First-principles data

At the r²SCAN level, Y6Al2N (Fm-3m) shows a density of states within about 0.2 eV of the Fermi level of 0.788 states/eV per atom.